First-principles data

Task: estimate the r2SCAN meta-GGA result for Sc4Mo2Sn3C3 (C2/c).
Answer: Sc 3d projected DOS at the Fermi level (states/eV per Sc atom) 0.21, Mo 4d projected DOS at the Fermi level (states/eV per Mo atom) 0.56, Sn 5s projected DOS at the Fermi level (states/eV per Sn atom) 0.017, Sn 5p projected DOS at the Fermi level (states/eV per Sn atom) 0.15 and C 2p projected DOS at the Fermi level (states/eV per C atom) 0.070

Task: estimate the r²SCAN+rVV10 result for tetragonal Sr2CaInN (P4/mmm).
Answer: Sr 4d projected DOS at the Fermi level (states/eV per Sr atom) 0.35, Ca 3d projected DOS at the Fermi level (states/eV per Ca atom) 0.21, In 5s projected DOS at the Fermi level (states/eV per In atom) 0.012, In 5p projected DOS at the Fermi level (states/eV per In atom) 1.09 and N 2p projected DOS at the Fermi level (states/eV per N atom) 0.20

Task: estimate the r2SCAN meta-GGA result for tetragonal Y2CoIrB2N2 (P-4m2).
Answer: Y 4d projected DOS at the Fermi level (states/eV per Y atom) 0.16, Co 3d projected DOS at the Fermi level (states/eV per Co atom) 0.72, Ir 5d projected DOS at the Fermi level (states/eV per Ir atom) 0.26, B 2p projected DOS at the Fermi level (states/eV per B atom) 0.050 and N 2p projected DOS at the Fermi level (states/eV per N atom) 0.027

Task: estimate the r2SCAN meta-GGA result for monoclinic CuAgGa (C2/m).
Answer: Cu 3d projected DOS at the Fermi level (states/eV per Cu atom) 0.080, Ag 4d projected DOS at the Fermi level (states/eV per Ag atom) 0.047, Ga 4s projected DOS at the Fermi level (states/eV per Ga atom) 0.078 and Ga 4p projected DOS at the Fermi level (states/eV per Ga atom) 0.36

Task: estimate the r2SCAN meta-GGA result for tetragonal Ca2Ir4ZnP3 (P-4m2).
Answer: Ca 3d projected DOS at the Fermi level (states/eV per Ca atom) 0.21, Ir 5d projected DOS at the Fermi level (states/eV per Ir atom) 0.31, Zn 3d projected DOS at the Fermi level (states/eV per Zn atom) 0.013 and P 3p projected DOS at the Fermi level (states/eV per P atom) 0.25

Q: What does r2SCAN meta-GGA give for Sr2TiPd3Sb4 (P-4m2)?
A: The Sr 4d projected DOS at the Fermi level (states/eV per Sr atom) is 0.16, the Ti 3d projected DOS at the Fermi level (states/eV per Ti atom) is 1.32, the Pd 4d projected DOS at the Fermi level (states/eV per Pd atom) is 0.12, the Sb 5s projected DOS at the Fermi level (states/eV per Sb atom) is 0.023 and the Sb 5p projected DOS at the Fermi level (states/eV per Sb atom) is 0.15.

Q: What does r2SCAN meta-GGA give for Sc3Ir4Ga (R-3m)?
A: The Sc 3d projected DOS at the Fermi level (states/eV per Sc atom) is 0.010, the Ir 5d projected DOS at the Fermi level (states/eV per Ir atom) is 0.014, the Ga 4s projected DOS at the Fermi level (states/eV per Ga atom) is 0.001 and the Ga 4p projected DOS at the Fermi level (states/eV per Ga atom) is 0.037.

Q: What does r2SCAN meta-GGA give for orthorhombic CuSi3P4 (Fmm2)?
A: The Cu 3d projected DOS at the Fermi level (states/eV per Cu atom) is 0.036, the Si 3p projected DOS at the Fermi level (states/eV per Si atom) is 0.19 and the P 3p projected DOS at the Fermi level (states/eV per P atom) is 0.078.

Q: What does r2SCAN meta-GGA give for monoclinic Ca2IrSn2 (C2/m)?
A: The Ca 3d projected DOS at the Fermi level (states/eV per Ca atom) is 0.34, the Ir 5d projected DOS at the Fermi level (states/eV per Ir atom) is 0.59, the Sn 5s projected DOS at the Fermi level (states/eV per Sn atom) is 0.030 and the Sn 5p projected DOS at the Fermi level (states/eV per Sn atom) is 0.53.

Q: What does r2SCAN meta-GGA give for cubic ScAgZnIn (F-43m)?
A: The Sc 3d projected DOS at the Fermi level (states/eV per Sc atom) is 0.70, the Ag 4d projected DOS at the Fermi level (states/eV per Ag atom) is 0.034, the Zn 3d projected DOS at the Fermi level (states/eV per Zn atom) is 0.007, the In 5s projected DOS at the Fermi level (states/eV per In atom) is 0.017 and the In 5p projected DOS at the Fermi level (states/eV per In atom) is 0.19.

Q: What does r2SCAN meta-GGA give for tetragonal Mg3Au12In (P4/mmm)?
A: The Au 5d projected DOS at the Fermi level (states/eV per Au atom) is 0.085, the In 5s projected DOS at the Fermi level (states/eV per In atom) is 0.14 and the In 5p projected DOS at the Fermi level (states/eV per In atom) is 0.44.

Task: estimate the r2SCAN meta-GGA result for orthorhombic Ti6AlGe3 (Cmcm).
Answer: Ti 3d projected DOS at the Fermi level (states/eV per Ti atom) 1.06, Al 3p projected DOS at the Fermi level (states/eV per Al atom) 0.17, Ge 4s projected DOS at the Fermi level (states/eV per Ge atom) 0.007 and Ge 4p projected DOS at the Fermi level (states/eV per Ge atom) 0.097

Task: estimate the r²SCAN+rVV10 result for La8As3Se4S (R-3m).
Answer: La 5d projected DOS at the Fermi level (states/eV per La atom) 0.53, La 4f projected DOS at the Fermi level (states/eV per La atom) 0.10, As 4s projected DOS at the Fermi level (states/eV per As atom) 0.001, As 4p projected DOS at the Fermi level (states/eV per As atom) 0.060, Se 4p projected DOS at the Fermi level (states/eV per Se atom) 0.053 and S 3p projected DOS at the Fermi level (states/eV per S atom) 0.032

Task: estimate the r2SCAN meta-GGA result for Mg2IrAu (P4/mmm).
Answer: Ir 5d projected DOS at the Fermi level (states/eV per Ir atom) 0.22 and Au 5d projected DOS at the Fermi level (states/eV per Au atom) 0.034

Task: estimate the r2SCAN meta-GGA result for orthorhombic TiNb4Sn (Cmmm).
Answer: Ti 3d projected DOS at the Fermi level (states/eV per Ti atom) 0.92, Nb 4d projected DOS at the Fermi level (states/eV per Nb atom) 0.61, Sn 5s projected DOS at the Fermi level (states/eV per Sn atom) 0.016 and Sn 5p projected DOS at the Fermi level (states/eV per Sn atom) 0.19

Q: What does r2SCAN meta-GGA give for tetragonal V2AuAl (P4/mmm)?
A: The V 3d projected DOS at the Fermi level (states/eV per V atom) is 0.54, the Au 5d projected DOS at the Fermi level (states/eV per Au atom) is 0.079 and the Al 3p projected DOS at the Fermi level (states/eV per Al atom) is 0.19.

Task: estimate the r²SCAN+rVV10 result for monoclinic Pt3SnBi5 (P2/m).
Answer: Pt 5d projected DOS at the Fermi level (states/eV per Pt atom) 0.16, Sn 5s projected DOS at the Fermi level (states/eV per Sn atom) 0.045, Sn 5p projected DOS at the Fermi level (states/eV per Sn atom) 0.27, Bi 6s projected DOS at the Fermi level (states/eV per Bi atom) 0.036 and Bi 6p projected DOS at the Fermi level (states/eV per Bi atom) 0.35

Q: What does r2SCAN meta-GGA give for hexagonal CePtSn (P-62m)?
A: The Ce 5d projected DOS at the Fermi level (states/eV per Ce atom) is 0.29, the Ce 4f projected DOS at the Fermi level (states/eV per Ce atom) is 0.28, the Pt 5d projected DOS at the Fermi level (states/eV per Pt atom) is 0.096, the Sn 5s projected DOS at the Fermi level (states/eV per Sn atom) is 0.031 and the Sn 5p projected DOS at the Fermi level (states/eV per Sn atom) is 0.12.

Task: estimate the r2SCAN meta-GGA result for rhombohedral BaMgAu4Sn2 (R-3m).
Answer: Ba 5d projected DOS at the Fermi level (states/eV per Ba atom) 0.53, Au 5d projected DOS at the Fermi level (states/eV per Au atom) 0.068, Sn 5s projected DOS at the Fermi level (states/eV per Sn atom) 0.054 and Sn 5p projected DOS at the Fermi level (states/eV per Sn atom) 0.47

Q: What does r2SCAN meta-GGA give for Sc6RhZn3 (P21/m)?
A: The Sc 3d projected DOS at the Fermi level (states/eV per Sc atom) is 0.81, the Rh 4d projected DOS at the Fermi level (states/eV per Rh atom) is 0.17 and the Zn 3d projected DOS at the Fermi level (states/eV per Zn atom) is 0.019.

Q: What does r2SCAN meta-GGA give for tetragonal Ba2Au3Ga4Bi (P-4m2)?
A: The Ba 5d projected DOS at the Fermi level (states/eV per Ba atom) is 0.42, the Au 5d projected DOS at the Fermi level (states/eV per Au atom) is 0.075, the Ga 4s projected DOS at the Fermi level (states/eV per Ga atom) is 0.038, the Ga 4p projected DOS at the Fermi level (states/eV per Ga atom) is 0.39, the Bi 6s projected DOS at the Fermi level (states/eV per Bi atom) is 0.019 and the Bi 6p projected DOS at the Fermi level (states/eV per Bi atom) is 0.21.

Task: estimate the r2SCAN meta-GGA result for MoRh4Ir (Cmmm).
Answer: Mo 4d projected DOS at the Fermi level (states/eV per Mo atom) 0.69, Rh 4d projected DOS at the Fermi level (states/eV per Rh atom) 0.74 and Ir 5d projected DOS at the Fermi level (states/eV per Ir atom) 0.62

Q: What does r2SCAN meta-GGA give for cubic YZrFe4 (F-43m)?
A: The Y 4d projected DOS at the Fermi level (states/eV per Y atom) is 0.18, the Zr 4d projected DOS at the Fermi level (states/eV per Zr atom) is 0.23 and the Fe 3d projected DOS at the Fermi level (states/eV per Fe atom) is 0.26.

Q: What does r2SCAN meta-GGA give for Y7Ni2Zn (P4/mbm)?
A: The Y 4d projected DOS at the Fermi level (states/eV per Y atom) is 1.20, the Ni 3d projected DOS at the Fermi level (states/eV per Ni atom) is 0.29 and the Zn 3d projected DOS at the Fermi level (states/eV per Zn atom) is 0.019.